Computed values

Task: estimate the r2SCAN+rVV10 result for a SiC2N4(110) (Pn-3m)/AlP(110) (F-43m) stack.
Answer: work of separation 0.77 J/m², shortest distance across 1.94 Å and interface dipole -0.47 eV

Q: What does r2SCAN+rVV10 give for a KBr(110) (Fm-3m)/InP(110) (F-43m) stack?
A: The work of separation is 0.294 J/m², the shortest distance across is 2.82 Å and the interface dipole is -1.23 eV.

Task: estimate the r2SCAN+rVV10 result for an YScO3(100) (Pnma)/Si3N4(10-10) (P31c) stack, coincidence cell 2.
Answer: work of separation 3.67 J/m², shortest distance across 1.64 Å and interface dipole -3.10 eV

Q: What does r2SCAN+rVV10 give for I41/amd Sn(110) on Fm-3m NiSi2(110), fit 3?
A: The work of separation is 1.54 J/m², the shortest distance across is 2.54 Å and the contact potential is -0.209 eV.

Task: estimate the r2SCAN+rVV10 result for a PtS(101) (P4_2/mmc)/InSe(0001) (P6_3/mmc) stack.
Answer: work of separation 0.308 J/m², shortest distance across 3.35 Å and interface dipole 0.158 eV

Task: estimate the r2SCAN+rVV10 result for a BiOCl(001) (P4/nmm)/Sr2Ta2O7(010) (Cmcm) stack.
Answer: work of separation 0.435 J/m², shortest distance across 2.95 Å and interface dipole 0.151 eV

Task: estimate the r2SCAN+rVV10 result for a NbFeSb(110) (F-43m)/Sc2S3(001) (Fddd) stack.
Answer: work of separation 1.23 J/m², shortest distance across 2.30 Å and interface dipole -0.279 eV

Task: estimate the r2SCAN+rVV10 result for a La(0001) (P6_3/mmc)/Sc2S3(001) (Fddd) stack (remark: this method failed a lab check: work of separation).
Answer: work of separation 2.12 J/m²

Q: What does r2SCAN+rVV10 give for I-42d CdSnP2(110) on P-4m2 AlInAs2(112) [zincblende (110)], fit 2?
A: The work of separation is 1.63 J/m², the shortest distance across is 2.35 Å and the interface dipole is 0.07 eV.

Q: What does r2SCAN+rVV10 give for a Pd4S(100) (P-42_1c)/WC(11-20) (P-6m2) stack?
A: The work of separation is 5.00 J/m², the shortest distance across is 2.21 Å and the contact potential is 0.0351 eV.

Task: estimate the r2SCAN+rVV10 result for a CaSnO3(001) (Pnma)/Co3O4(110) (Fd-3m) stack, coincidence cell 2.
Answer: work of separation 2.56 J/m², shortest distance across 1.85 Å and interface dipole -1.07 eV

Q: What does r2SCAN+rVV10 give for a Ga2O3(100) (C2/m)/Si3N4(10-10) (P31c) stack?
A: The work of separation is 1.69 J/m², the shortest distance across is 1.64 Å and the interface dipole is 0.198 eV.